Calculated properties

Compound, Symmetry, Theory, Epitaxial strain on germanium (001) at the optimal symmetry-conserving lattice match [%], Minimum matching area on Ge(001) within 2% lattice mismatch [Å²], in-plane strain for the best simple symmetry-conserving match to the germanium (001) substrate [%], in-plane strain for the best simple epitaxial match to the germanium (001) substrate [%]
LiCa2YHf3ZrO12, P41, r2SCAN, 0.9, 64, 0.9, 0.9